DFT results

compound & space group & case & functional & remark & energy of substitution [eV] \\
\hline
Ag5Cu & P-3m1 & Li substituting for Cu, 1 in 4 & TM & doubtful: it includes the strain energy of another functional's geometry & -0.5 \\
CaScPt2Ga2 & P-3m1, trigonal & Hf on the Sc site (HfSc), 1 in 6 & PET-OMat-S (machine-learned potential) & - & 0.3 \\
LuPdSn & P31m, trigonal & Y on the Lu site (YLu), 1 in 9 & BEEF-vdW & doubtful: it includes the strain energy of another functional's geometry & -0.2 \\
MnNi3S4 & P-43m, cubic & Sb on the Mn site (SbMn), 1 in 4 & LDA & doubtful: it includes the strain energy of another functional's geometry & 5.2 \\
Ag2FeGeSe4 & Pm, monoclinic & Sb on the Ge site (SbGe), 1 in 4 & SOGGA & doubtful: it includes the strain energy of another functional's geometry & 0.6 \\
Ge & P4_32_12, tetragonal & substitutional Be (BeGe) (site 2 of 2), 1 in 24 & r²SCAN & doubtful: it includes the strain energy of another functional's geometry & 2.0 \\
Sc2RuNi & Fm-3m, cubic & Zr on the Sc site (ZrSc), 1 in 16 & MACE-MPA-0 (machine-learned potential) & - & 0.0 \\
Sc3CoAl5 & Amm2, orthorhombic & Ni on the Co site (NiCo), 1 in 4 & AM05 & doubtful: it includes the strain energy of another functional's geometry & -0.3 \\
chalcopyrite CuInTe2 & - & Sr on the In site (SrIn), 1 in 8 & r²SCAN+SOC & doubtful & -1.4 \\
Ca3V2O8 & C2/m & Zr substituting for V, 1 in 8 & r²SCAN+D3(BJ)-ATM & doubtful: it includes the strain energy of another functional's geometry & 1.9 \\
ScHfZr6 & P-6m2 & Ta substituting for Zr (site 1 of 2), 1 in 18 & r²SCAN & - & 0.6 \\
FeSi-type PdAl & - & As on the Al site (AsAl), 1 in 16 & rVV10 & doubtful: it includes the strain energy of another functional's geometry & 1.4 \\
ScRhTe & F-43m, cubic & Pt on the Rh site (PtRh), 1 in 8 & AM05 & - & 0.7 \\
Zr5C3N2 & C2/m, monoclinic & Ti on the Zr site (TiZr) (site 3 of 3), 1 in 15 & PBEsol & - & 0.5 \\
AlB2-type TaB2 & - & Au on the Ta site (AuTa), 1 in 24 & optB88-vdW & doubtful: it includes the strain energy of another functional's geometry & 5.1 \\
Al6C3N2 & R-3m, rhombohedral & Be on the Al site (BeAl) (next to 1 N), 1 in 24 & MACE-MPA-0+D3(BJ) (machine-learned potential) & - & 0.5 \\
ordered Ba0.75Sr0.25 & P-6m2, hexagonal & Lu on the Ba site (LuBa) (next to 12 Ba), 1 in 27 & WC & doubtful: it includes the strain energy of another functional's geometry & 0.2 \\
Ga5Al3N6P2 & Cm & C substituting for P (next to 3 Al and 1 Ga), 1 in 4 & r²SCAN & - & 0.2 \\
SrGa6 & P4/mmm, tetragonal & Si on the Ga site (SiGa) (3-fold site), 1 in 24 & PET-OMat-S (machine-learned potential) & - & 0.5 \\
CaPtF6 & R-3, rhombohedral & Mg on the Ca site (MgCa), 1 in 4 & PBEsol & - & 1.8 \\
1T-HfTe2 & P-3m1, trigonal & Pd on the Hf site (PdHf), 1 in 9 & HSE06 & doubtful: it includes the strain energy of another functional's geometry & 2.6 \\
In7P2Sb5 & P1, triclinic & S on the Sb site (SSb) (site 5 of 5), 1 in 10 & HSE06 & doubtful: it includes the strain energy of another functional's geometry & 0.0 \\
CaAlSi & I4_1md, tetragonal & Sb on the Si site (SbSi), 1 in 10 & PBEsol & - & -0.1 \\
ScTaRuFe & F-43m, cubic & Nb on the Ta site (NbTa), 1 in 8 & PET-OMat-S (machine-learned potential) & - & 0.3 \\